At the r2SCAN level, La2Pd2Sn intermetallic (P4/mbm) shows a calculated band gap with spin-orbit coupling of 0.00 eV.
At the r2SCAN level, HfNi2Zn3 intermetallic (P6/mmm) shows a calculated band gap with spin-orbit coupling of 0.00 eV.
According to r2SCAN, Rh5GaSn2 intermetallic (Pbam) has a calculated band gap with spin-orbit coupling of 0.00 eV.
At the r2SCAN level, NiPdPt2 intermetallic (P4/mmm) shows a calculated band gap with spin-orbit coupling of 0.00 eV.
At the r2SCAN level, Mg16AuZn12 (Cm) shows a calculated band gap with spin-orbit coupling of 0.00 eV.
At the r2SCAN level, La2Pd4SnSb3 (lanthanum palladium tin antimonide) (P-4m2) shows a calculated band gap with spin-orbit coupling of 0.00 eV.
At the HSE06 level, Ge3SbTe6 (P21/m) shows a calculated band gap with spin-orbit coupling of 0.00 eV.
According to r2SCAN, V3WMo8 (Immm) has a calculated band gap with spin-orbit coupling of 0.00 eV.
At the HSE06 level, PbMn5Cl12 (lead manganese chloride) (C2/m) shows a calculated band gap with spin-orbit coupling of 4.42 eV.
At the r2SCAN level, Na2CrPuS4 (P2/m) shows a calculated band gap with spin-orbit coupling of 0.05 eV.
According to HSE06, CdBiSb (cadmium bismuth antimonide) (P-1) has a calculated band gap with spin-orbit coupling of 0.00 eV.
According to HSE06, a random solid solution of Cu2Cd0.875Zn0.125GeS4 (Pmn21) has a calculated band gap with spin-orbit coupling of 1.68 eV and a calculated gap bowing of 0.01 eV.
According to r2SCAN, TaZn5 intermetallic (Cmmm) has a calculated band gap with spin-orbit coupling of 0.00 eV.
At the r2SCAN level, LaRh3Sn2 intermetallic (Imma) shows a calculated band gap with spin-orbit coupling of 0.00 eV.
According to HSE06, a random alloy of Ga0.745Al0.255As (F-43m) has a calculated band gap with spin-orbit coupling of 1.61 eV and a calculated gap bowing of 0.19 eV.
According to HSE06, Sr3In2Ge4 (strontium indium germanide) (C2/m) has a calculated band gap with spin-orbit coupling of 0.00 eV.
According to r²SCAN+rVV10, AuY4Te2Se (P2/m) has a calculated band gap with spin-orbit coupling of 0.00 eV.
According to r²SCAN+rVV10, CeAuSb (cerium gold antimonide) (P63/mmc) has a calculated band gap with spin-orbit coupling of 0.00 eV.
At the r²SCAN+rVV10 level, Th6PdSb2 (thorium palladium antimonide) (P-62m) shows a calculated band gap with spin-orbit coupling of 0.00 eV.
According to r²SCAN+rVV10, CsTlPbBi2 intermetallic (I-4m2) has a calculated band gap with spin-orbit coupling of 0.00 eV.
According to HSE06, Sr2Pd3ZnSb4 (strontium palladium zinc antimonide) (P-4m2) has a calculated band gap with spin-orbit coupling of 0.00 eV.
At the HSE06 level, a random alloy of MoSe1.5S0.5 (P63/mmc) shows a calculated band gap with spin-orbit coupling of 1.40 eV, a calculated least direct gap of 1.87 eV and a calculated gap bowing of 0.02 eV.
According to r2SCAN, SrCePd2Sn4 intermetallic (Amm2) has a calculated band gap with spin-orbit coupling of 0.00 eV.
At the HSE06 level, Al5BeMg9Cu4LiTe20 (I-4) shows a calculated band gap with spin-orbit coupling of 2.46 eV.